DFT results

| crystal | space group | functional | remark | result |
|---|---|---|---|---|
| ErTiFe8Co3 | Imm2 | PBE | - | unit-cell volume 331.8 Å³; number of formula units Z 2 |
| Zr3PtCu2Al3 | P-62m | PBEsol | - | unit cell volume 149.6 Å³; number of atoms in the cell 9 |
| Ta11W3Pt2S2 | P4mm | r2SCAN+rVV10 | - | volume of the conventional unit cell 303.5 Å³; number of atoms in the cell 18 |
| Pt3Al | Pm-3m | r²SCAN | - | unit cell volume (4 atoms) 58.83 Å³ |
| MoPtSe3Te | Cm | r2SCAN+D3(BJ) | - | unit cell volume 268.1 Å³; number of atoms in the cell 12 |
| La2Pb2S3OCl2 | Pm | PBEsol | - | cell volume V (10 atoms) 292.7 Å³; volume per atom 29.27 Å³ |
| La2CuAuZn4Sn2 | Amm2 | r²SCAN | - | unit cell volume (Z = 2) 426.3 Å³ |
| lithium metavanadate | R-3 | HSE06 | - | unit cell volume (hexagonal axes) 290.6 Å³; number of formula units Z 6; volume per atom 9.686 Å³ |
| Ta3MnRu2 | Cmmm | r²SCAN | - | volume of the conventional unit cell 365.8 Å³; number of atoms in the cell 24 |
| SrCaZr2O6 | P4/mmm | rigid-ion Morse (force field) | - | volume of the unit cell 142.0 Å³; number of atoms in the cell 10; volume per atom 14.20 Å³ |
| In2TeS | Fdd2 | PET-MAD-S 1.6 (machine-learned potential) | - | unit cell volume 1885 Å³; number of formula units Z 16; volume per atom 29.45 Å³ |
| Ba2LaRuO6 | P-1 | r²SCAN | not the ground state | unit cell volume (10 atoms) 156.9 Å³ |